When a Ga-on-Hg antisite in trigonal GaHgTlF6 [No. 149] is calculated with DD-RSH-CAM (remark: further charges may be stable), the (+1/0) CTL above the VBM is 3.79 eV and the donor ionization energy (+1/0) is 2.28 eV.
When monoclinic C32H24N2O8Rh2 [No. 12] is calculated with r2SCAN+rVV10, the convex hull distance ΔE_hull is 210 meV atom⁻¹, the cohesion energy is 5.32 eV per atom and the crystallographic density Dx is 1.63 g/cm³.